DFT results

At the r2SCAN+rVV10 level, F₈HfSn₂ [#12] shows a hole density of states mass of 2.1 m_e, an effective density of valence states at 300 K of 7.4e+19 per cm³ and a distance to the next valence band of 1.29 eV. According to DFT-r2SCAN, Mg on In's site next to a vacancy of P in zinc-blende InP [F-43m] has a metastable transition level above valence band (+2/+1) of 0.36 eV and a metastable transition level above valence band (+1/0) of -0.01 eV. At the PET-OMat-S+D3(BJ) (machine-learned potential) level, substitutional cadmium on the zinc site (Cd_Zn) (site 1 of 2) in As₃Sr₂Zn₂ [#12] (1 in 12) shows a substitution energy of 0.19 eV. According to r2SCAN + spin-orbit coupling, conduction-band electrons in cubic lead titanium oxide [#221] has a Seebeck coefficient at 600 K (doping 1e+18 per cm³) of -747 μV/K, a Seebeck coefficient at 600 K (doping 1e+19 per cm³) of -548 μV/K, a Seebeck coefficient at 600 K (doping 1e+20 per cm³) of -350 μV/K and a Seebeck coefficient at 600 K (doping 1e+21 per cm³) of -155 μV/K. According to r2SCAN with HSE06 band edges, OsB₂ in contact with Ge(001) (remark: this method failed its lab check) has an electron barrier of 0.56 eV and a hole barrier of 0.10 eV. According to DFT-r2SCAN, CsSe₄Tb [#125] has an energy of formation of -1.37 eV/atom. According to DFT-HSE06, BaFe₄LuO₇ [#4] has a sizes of the largest moments within atomic spheres (Fe) of 3.75 μB and a sizes of the largest moments within atomic spheres (O) of 0.20 μB. According to DFT-r2SCAN, Pt₆VZn [#123] has a net moment of 0.00 μB/atom. According to r2SCAN + spin-orbit coupling, conduction-band electrons in AlInS₂ [#15] (remark: The undoped crystal's own electrons and holes change the coefficient by 10 μV/K or more up to 10¹⁸ per cm³ at 900 K, and the second set's often at heavier doping and lower temperature too. Those values hang on the gap, and on giving electrons and holes the same relaxation time. r2SCAN usually makes a gap too narrow. HSE06 gives these bands a gap of 0.92 eV) has a Seebeck coefficient at 600 K (doping 1e+18 per cm³) of -421 μV/K, a Seebeck coefficient at 600 K (doping 1e+19 per cm³) of -233 μV/K and a Seebeck coefficient at 600 K (doping 1e+20 per cm³) of -88 μV/K. According to HSE06+D3, BaCu₂O₄ [#69] has an energy of formation of -1.22 eV/atom. At the DFT-r2SCAN level, Lu₂O₄Zn [#12] shows an electron mass (at 19° from c) of 0.50 m_e, an electron mass (along b) of 0.52 m_e and an electron mass (at 19° from the normal to the bc plane) of 0.55 m_e. According to r2SCAN+rVV10, tetragonal ZrO₂(001) on Ba₂HfS₄(001) has a work of separation of 0.824 J/m², a shortest distance across of 2.71 Å and an interface dipole of 1.80 eV. According to r2SCAN+U, LiNbO3-type LiO₃U (remark: without LO-TO splitting) has a top optical phonon of 752 cm-1. According to DFT-r2SCAN, CaO₃ [#41] has an energy above hull of 89 meV/atom, a cohesive energy of 4.19 eV/atom and a density of 3.03 g/cm³. According to r2SCAN+rVV10, I₅SbSr₄ [#12] has a field gradient Vzz (Sb) of 1.73 ×10²¹ V/m², a field gradient's asymmetry (Sb) of 0.80, a quadrupole coupling size (Sb) of 22.7 MHz and a highest NQR line (Sb) of 6.20 MHz. According to r2SCAN+rVV10, BaIrSiSr [#160] has a width of hyperbolic range of 0.00 eV and a mean interband ε2 from 800 to 2500 nm of 22. At the DFT-r2SCAN level, KO₈PrS₂ [#2] shows a field gradient Vzz (K) of 2.00 ×10²¹ V/m², a field gradient's asymmetry (K) of 0.50, a quadrupole coupling size (K) of 2.92 MHz and a highest NQR line (K) of 1.52 MHz. According to DFT-r2SCAN, Fe₈Nb₃Zr [#160] has a mean Bader charge (Zr) of 1.43 e, a mean Bader charge (Nb) of 0.78 e and a mean Bader charge (Fe) of -0.47 e. At the DFT-HSE06 level, CuF₆Sn (101̄) [#2] (terminated by a half-occupied layer of F, with 2 F, CuSn, 2 F and 2 F beneath, from the bulk band edges) shows a surface ionization energy of 9.99 eV. At the DFT-r2SCAN level, AsSiTi₂ [#63] shows a mass that the first step takes up as H2 of 0.51 %. According to DFT-r2SCAN, K₂Se₄TlV [#121] (+2% uniaxial strain along [001]) has a lowest optical phonon at the zone centre (negative if imaginary) of 41.64 cm⁻¹. According to sX-LDA, HKSn (100) [#40] (9.3 Å film) (remark: doubtful: it includes the strain energy of another functional's geometry) has a surface energy of 0.48 J/m2. According to DFT-r2SCAN, Mo₃Ta₂Ti₃ [#71] has a nearest neighbours (Ti–Mo) of 2.60 Å and a nearest neighbours (Ta–Mo) of 2.63 Å. According to r2SCAN+rVV10, Ba₂CaSb₂ [#14] has an elastic constant (C46) of 1.7 GPa. According to r2SCAN+U, Ni₄O₉Ta₂ (101̄1) [#165] has a surface energy of 1.27 J/m2. According to DFT-r2SCAN, Ge₅La [#71] has an elastic constant (C11) of 127 GPa, an elastic constant (C12) of 38.6 GPa, an elastic constant (C13) of 55.0 GPa, an elastic constant (C22) of 177 GPa, an elastic constant (C23) of 34.3 GPa and an elastic constant (C33) of 112 GPa. According to r2SCAN+rVV10 with HSE06 band edges, a SnS₂(0001)/NaI(100) heterostructure has a valence offset (film less substrate) of -1.21 eV and a conduction offset (film less substrate) of -3.39 eV. According to r2SCAN+rVV10, Cs₂NpS₄Sn [#10] has a hole mass (at 5° from a) of 0.38 m_e, a hole mass (along b) of 0.92 m_e and a hole mass (at 5° from the normal to the ab plane) of 2.1 m_e. According to r2SCAN+rVV10 with HSE06 band edges, an YN(100)/LiI(100) heterostructure has a valence offset (film less substrate) of 2.48 eV and a conduction offset (film less substrate) of -1.42 eV. At the DFT-r2SCAN level, GaLa₂Mg [#123] shows an interband ε2 (3 eV) of 11 and an interband ε2 (5 eV) of 5.1. According to DFT-r2SCAN, CoPb₄Pd₄Zr₄ [#111] has a density of 10.30 g/cm³, an energy above competing phases of 109 meV/atom, a cohesive energy of 4.72 eV/atom and a states at Fermi level of 0.34 per eV per atom. According to DFT-PBEsol, CuSnZr [#186] (+1.5% biaxial strain in the (0001) plane, other dimensions held) has a lowest optical phonon at the zone centre (negative if imaginary) of 90.68 cm⁻¹.